| Crystal | Space group | Case | Theory | Remark | Result |
|---|---|---|---|---|---|
| moganite (silicon dioxide) | #15 | nitrogen substitutional on oxygen (N_O), 8f site, fractional coordinates 0.21, 0.43, 0.69 | r2SCAN with HSE06 band edges | - | 300 K emission peak width (FWHM) for capture of a CBM electron by the 0 charge state 0.86 eV |
| La4N2Se3 | C2/c | N on Se's site, site 4e at 0 0.4 0.25 | r2SCAN+rVV10 with HSE06 band edges | - | 300 K emission peak width (FWHM) for capture of a CBM electron by the 0 charge state 0.46 eV |
| ordered Hf₀.₈₇₅Zr₀.₁₂₅O₂ | #1 | niobium substitutional on zirconium (Nb_Zr) | r2SCAN with HSE06 band edges | - | emission linewidth at room temperature for hole capture by the 0 charge state 0.65 eV |
| AsCaMgSbSr | #36 | antimony monovacancy (V_Sb) | r2SCAN+rVV10 with HSE06 band edges | - | 300 K emission peak width (FWHM) for capture of a CBM electron by the +2 charge state 0.31 eV |
| KLi₄NbO₅ | #2 | fluorine substitutional on oxygen (F_O), 2i site at (0.47, 0.16, 0.78) | r2SCAN with HSE06 band edges | further charges may be stable | emission linewidth at room temperature for hole capture by the 0 charge state 0.72 eV |
| B₂BaSe₄ | #9 | selenium self-interstitial (Seᵢ) | r2SCAN+rVV10 with HSE06 band edges | - | 300 K emission peak width (FWHM) for capture of a CBM electron by the +2 charge state 0.52 eV |
| B₂CaLi₄O₆ | #58 | calcium monovacancy (V_Ca) | r2SCAN with HSE06 band edges | further charges may be stable | 300 K emission peak width (FWHM) for capture of a CBM electron by the -1 charge state 0.91 eV |
| BaY2Si2O7F2 | P-1 | O vacancy, site 2i at 0.29 0.55 0.64 | r2SCAN with HSE06 band edges | further charges may be stable | 300 K emission peak width (FWHM) for capture of a CBM electron by the +1 charge state 0.80 eV |
| MgS₃Zn₂ | #44 | iron substitutional on magnesium (Fe_Mg) | r2SCAN with HSE06 band edges | - | 300 K emission peak width (FWHM) for capture of a CBM electron by the +1 charge state 0.32 eV |
| silicon dicarbodiimide | #224 | nitrogen monovacancy (V_N) | r2SCAN with HSE06 band edges | The perfect crystal gains by a distortion that a defect or a carrier set off in another calculation, so it is probably unstable at 0 K, and these numbers are for the undistorted form; From another starting structure this defect rearranged the whole cell, so a lower form exists, its energies are upper limits, and its levels may be wrong | emission linewidth at room temperature for hole capture by the 0 charge state 1.01 eV |
| Zn3TeSe2 | Cc | Fe on Zn's site, site 4a at 0.03 0.41 0.02 | r2SCAN+rVV10 with HSE06 band edges | - | 300 K emission peak width (FWHM) for capture of a CBM electron by the +1 charge state 0.22 eV |
| Al₄Se₇Sn | #7 | aluminum monovacancy (V_Al), Wyckoff site 2a, x = 0.5, y = 0.07, z = 0.0 | r2SCAN+rVV10 with HSE06 band edges | - | 300 K emission peak width (FWHM) for capture of a CBM electron by the -2 charge state 0.41 eV |
| T2-Al₂C₂Mg | - | antisite carbon on the aluminum sublattice (C_Al) | r2SCAN with HSE06 band edges | - | emission linewidth at room temperature for hole capture by the 0 charge state 0.41 eV |
| TbTaO4 | C2/c | Mg on Tb's site | r2SCAN with HSE06 band edges | further charges may be stable | 300 K emission peak width (FWHM) for capture of a CBM electron by the 0 charge state 0.68 eV |
| ZrMo2O8 | C2/m | interstitial H | r2SCAN+rVV10 with HSE06 band edges | further charges may be stable | emission linewidth at room temperature for hole capture by the 0 charge state 0.74 eV |
| FNa₅O₁₆Pr₄Si₄ | #82 | sodium monovacancy (V_Na), Wyckoff site 2a, x = 0, y = 0, z = 0 | r2SCAN with HSE06 band edges | further charges may be stable | 300 K emission peak width (FWHM) for capture of a CBM electron by the 0 charge state 0.75 eV |
| alpha-trisilicon tetranitride | - | barium substitutional on silicon (Ba_Si), 6c site (0.08, 0.51, 0) | DFT-HSE06 | - | 300 K emission peak width (FWHM) for capture of a CBM electron by the -1 charge state 0.72 eV |
| HgCd7Te8 | F-43m | Te on Cd's site, site 24g at 0.0 0.25 0.25 | r2SCAN+rVV10 with HSE06 band edges | further charges may be stable | 300 K emission peak width (FWHM) for capture of a CBM electron by the +1 charge state 0.31 eV |
| CuGeS₇Y₃ | #173 | nitrogen substitutional on sulfur (N_S), 2b position, fractional coordinates 1/3, 2/3, 0.79 | r2SCAN with HSE06 band edges | further charges may be stable | 300 K emission peak width (FWHM) for capture of a CBM electron by the 0 charge state 0.34 eV |
| AlO₆TeY | #163 | fluorine substitutional on oxygen (F_O) | r2SCAN with HSE06 band edges | further charges may be stable | emission linewidth at room temperature for hole capture by the -1 charge state 0.74 eV |
| Li3BO3 | P21/c | Si on B's site | r2SCAN with HSE06 band edges | - | emission linewidth at room temperature for hole capture by the -1 charge state 1.00 eV |
| BaIn2Se4 | Fddd | Fe on In's site, site 32h at 0.09 0.3 0.25 | r2SCAN+rVV10 with HSE06 band edges | further charges may be stable | emission linewidth at room temperature for hole capture by the -1 charge state 0.27 eV |
| AlNbO₈Sr₄ | #14 | nitrogen substitutional on oxygen (N_O), crystallographic site 4e, x/a = 0.05, y/b = 0.71, z/c = 0.87 | r2SCAN with HSE06 band edges | - | 300 K emission peak width (FWHM) for capture of a CBM electron by the 0 charge state 0.75 eV |
| stannite copper magnesium tin sulfide | - | antimony substitutional on tin (Sb_Sn) | r2SCAN with HSE06 band edges | - | emission linewidth at room temperature for hole capture by the 0 charge state 0.23 eV |
| defect chalcopyrite Al₂CdTe₄ | #82 | silicon substitutional on aluminum (Si_Al), Wyckoff 2b, (x, y, z) = (0, 0, 0.5) | r2SCAN+rVV10 with HSE06 band edges | - | emission linewidth at room temperature for hole capture by the 0 charge state 0.30 eV |
| NaP₁₅ | #2 | silicon substitutional on phosphorus (Si_P), 2i site at (0.34, 0.69, 0.93) | r2SCAN+rVV10 with HSE06 band edges | further charges may be stable | 300 K emission peak width (FWHM) for capture of a CBM electron by the 0 charge state 0.29 eV |
| P₁₄SnZn | #62 | silicon substitutional on phosphorus (Si_P), 8d site (0.02, 0.58, 0.85) | r2SCAN with HSE06 band edges | - | 300 K emission peak width (FWHM) for capture of a CBM electron by the 0 charge state 0.38 eV |
| F₆SnZr | #13 | fluorine monovacancy (V_F), 4g (0.11, 0.2, 0.03) | r2SCAN+rVV10 with HSE06 band edges | further charges may be stable | emission linewidth at room temperature for hole capture by the 0 charge state 0.74 eV |
| As₂PtSi₃ | #1 | platinum monovacancy (V_Pt), Wyckoff site 1a, x = 0, y = 0, z = 0 | r2SCAN with HSE06 band edges | - | emission linewidth at room temperature for hole capture by the -1 charge state 0.26 eV |
| Ga₄O₁₅Sr₆Y₂ | #5 | antisite yttrium on the gallium sublattice (Y_Ga), 4c site (0.01, 0.51, 0.23) | r2SCAN with HSE06 band edges | - | 300 K emission peak width (FWHM) for capture of a CBM electron by the +1 charge state 0.75 eV |
| MgO₅Sn₂ | #63 | iron substitutional on tin (Fe_Sn) | r2SCAN with HSE06 band edges | further charges may be stable | emission linewidth at room temperature for hole capture by the -1 charge state 0.58 eV |
| SrMg2S3 | P-3m1 | Ho on Sr's site | r2SCAN with HSE06 band edges | further charges may be stable | emission linewidth at room temperature for hole capture by the 0 charge state 0.34 eV |